First-principles data

* Ag1 Pd2 (C2/m): DFT (r2SCAN) conventional cell volume 188.3 Å³, number of formula units Z 4
* S1 Sb2 Te2 (R3̄m): DFT-LDA unit cell volume (hexagonal axes, Z = 3) 420.6 Å³
* Ca3 Ni1 Sb3 (C2/m): r2SCAN+rVV10 unit cell volume 721.8 Å³, number of formula units Z 4
* NbIrZn2 (F-43m): DFT (r2SCAN) unit cell volume (16 atoms) 237.0 Å³
* Ba1 Cu2 O2 (I4₁/amd): WC volume of the unit cell (Z = 4) 321.8 Å³
* Cu1 Ge2 La1 Zn1 (I4̄m2): DFT (r2SCAN) unit-cell volume (10 atoms) 188.0 Å³
* Al2 As1 Ga2 N3 (P3m1): hybrid DFT (HSE06) cell volume V 105.9 Å³, number of formula units Z 1
* spinel silicon nitride: revPBE unit cell volume 481.7 Å³, number of atoms in the cell 56
* Co1 Fe1 Ir2 (P4mm): DFT (r2SCAN) unit cell volume (Z = 2) 102.7 Å³, volume per atom 12.84 Å³
* Ru1 Ta1 Ti2 (P4/mmm): DFT (r2SCAN) cell volume V 63.73 Å³, number of formula units Z 1
* Ta2RhIrSn2 (Pmma): DFT (r2SCAN) volume of the conventional unit cell (Z = 2) 206.9 Å³
* Rb2Tl2PdO6 (C2/m): DFT (r2SCAN) volume of the unit cell (22 atoms) 370.9 Å³